Computed values

## C₂₄H₁₀N₂Na₂O₁₈Zn₄ (space group No. 12)
r2SCAN+rVV10 results
mean electron effective mass: 17.00 electron masses

## BrI (space group No. 63), -3% biaxial strain parallel to (001)
rev-vdW-DF2 results
remark: doubtful: it relaxed to a cell whose proportions differ from the given one's by over 8%
mean electron effective mass: 0.94 electron masses

## RbLi2O3 (space group Imm2)
PBEsol results
remark: doubtful
mean electron effective mass: 0.86 electron masses

## MgAl6O10 (space group Cm)
r²SCAN results
mean electron effective mass: 0.58 electron masses

## InAl₂P₂Bi (space group No. 8)
PBEsol results
mean electron effective mass: 0.07 electron masses

## FeY₇I₁₂ (space group No. 148)
r2SCAN+rVV10 results
mean electron effective mass: 2.00 electron masses

## LBO (LBO)
r²SCAN results
mean electron effective mass: 0.91 electron masses

## calcite lutetium orthoborate (space group No. 167)
HSE06 with spin-orbit coupling where it matters, over all directions results
mean electron effective mass: 0.48 electron masses

## Ba2SeS6 (space group P-1)
r2SCAN+rVV10 results
mean electron effective mass: 1.20 electron masses

## Cs3AuH4 (space group Imm2)
r2SCAN+rVV10 results
mean electron effective mass: 0.67 electron masses

## Ga₂TeS (space group No. 164)
LDA results
mean electron effective mass: 0.15 electron masses

## actinium oxide iodide (space group No. 129)
r2SCAN+rVV10 results
mean electron effective mass: 0.55 electron masses

## Zn₂CsSbBr₈ (space group No. 148)
r2SCAN+rVV10 results
mean electron effective mass: 0.93 electron masses

## SiO2 (space group Pnma)
revTPSS results
mean electron effective mass: 0.47 electron masses
lab value: SiO2 (amorphous): electron mass = 0.5 m_e (film, tunnelling effective mass, thermally grown thin oxide, Fowler-Nordheim tunnelling)

## PdAgCs₂Br₅ (space group No. 123)
r2SCAN+rVV10 results
mean electron effective mass: 0.35 electron masses

## InCl₄ (space group No. 12)
r2SCAN+rVV10 results
mean electron effective mass: 2.20 electron masses